First-principles data

r²SCAN-L predicts that SrCaS2O8 [R-3] has a unit cell volume (hexagonal axes, 36 atoms) of 462.0 Å³.
MACE-MPA-0 (machine-learned potential) gives WVTaC3 [Imm2] a unit cell volume of 123.3 Å³ and a number of formula units Z of 2.
DFT (PBEsol) gives NiPtBa [Imma] a unit cell volume (Z = 4) of 226.4 Å³.
r2SCAN meta-GGA gives Rh4CrTi5 [P4/mmm] a unit cell volume (10 atoms) of 145.1 Å³.